r2SCAN + spin-orbit coupling predicts that holes in CaPtTeO₆ (P312, trigonal) (remark: The holes are so heavy that they may hop rather than move in bands, which the calculation assumes) has a Seebeck coefficient at 900 K (doping 1e+18 per cm³) of 862 μV/K, a Seebeck coefficient at 900 K (doping 1e+19 per cm³) of 664 μV/K, a Seebeck coefficient at 900 K (doping 1e+20 per cm³) of 465 μV/K and a Seebeck coefficient at 900 K (doping 1e+21 per cm³) of 265 μV/K.

r²SCAN predicts that Zr₆NiGa₂ (P6̄2m, hexagonal) has a percent change of axes for 1 percent of volume (a) of 0.32 and a percent change of axes for 1 percent of volume (c) of 0.36.

r2SCAN with HSE06 band edges gives a Mg atom occupying a Ga lattice site (Mg(Ga)) in strontium gallate (P2₁, monoclinic) (site 2a at 0.29 0.33 0.81, in the growth that favours it most) a formation energy with Fermi level at valence band top (charge +2) of 1.82 eV, a formation energy with Fermi level at valence band top (charge 0) of 2.23 eV and a formation energy with Fermi level at valence band top (charge -1) of 3.62 eV.

r²SCAN gives dinickel germanide (P6₃/mmc, hexagonal) (-0.5% biaxial strain in the (11-20) plane) a lowest optical phonon at the zone centre (negative if imaginary) of 95.32 cm⁻¹.